Compound & Space group & Case & Functional & Remark & Result \\
\hline
RuAgCu$_2$ & - & (11$\bar{2}$0)-cut slab, about 8 Å thick, with Mg for the outermost Ag & LDA & doubtful & work function 3.84 eV \\
Li8N2Se & I41md & N vacancy & HSE06 & - & transition level above valence band (+3/+2) 0.49 eV; transition level below conduction band (+3/+2) 2.52 eV; transition level above valence band (+2/+1) 1.10 eV; transition level below conduction band (+2/+1) 1.90 eV; transition level above valence band (+1/0) 2.93 eV; transition level below conduction band (+1/0) 0.07 eV \\
LaV$_{0.375}$Sc$_{0.625}$O$_3$ & #62 & randomly mixed alloy & HSE06 & - & calculated band gap 2.88 eV \\
Sc$_2$Cr$_4$Ga$_3$N$_3$ & #15 & - & r2SCAN & - & calculated band gap 0.36 eV \\
Sr$_2$Ge$_3$O$_8$ & #12 & Al substituting for Ge (AlGe), site 4h at 0 0.26 0.5 & r²SCAN with HSE06 band edges & - & transition level above valence band (0/-1) 1.57 eV; transition level below conduction band (0/-1) 3.09 eV \\
MnNi$_2$Cu & #123 & - & r2SCAN & - & reflectance (450 nm) 52 %; reflectance (550 nm) 52 %; reflectance (633 nm) 55 %; reflectance (650 nm) 56 % \\
C$_8$H$_{10}$Br$_3$NO$_8$Pb & #2 & - & r²SCAN+rVV10 & - & calculated least direct gap 3.02 eV; calculated band gap with spin-orbit coupling 2.99 eV \\
SrTeO$_4$ & #60 & - & r2SCAN & - & electronic permittivity 3.12; ionic permittivity 6.15; refractive index 1.77; birefringence 0.121; reflectance below the gap 0.077; electronic polarisability 9.16 Å³ per formula unit \\
Fr$_2$TlCrF$_6$ & #225 & - & r²SCAN+U & - & mean Bader charge (Fr) 0.93 e; mean Bader charge (Tl) 0.88 e; mean Bader charge (Cr) 2.04 e; mean Bader charge (F) -0.80 e \\
NaSr$_3$SbO$_6$(10$\bar{1}$1) slab & #167 & outermost layer half a layer of NaSr, subsurface O & r2SCAN & - & outer atoms move out from slab middle (Na) -0.02 Å; outer atoms move out from slab middle (Sr) 0.04 Å \\
CoF$_3$ & #12 & - & r²SCAN+U+rVV10 & - & nearest neighbours (Co–F) 1.85 Å \\
ZrTiSbAs & P-3m1 & 121Sb Mössbauer spectrum & r2SCAN & - & isomer shift against InSb (Sb) 1.21 mm/s; quadrupole coupling (Sb) 2.07 mm/s; field gradient Vzz (Sb) -4.71 ×10²¹ V/m²; field gradient's asymmetry (Sb) 0.00 \\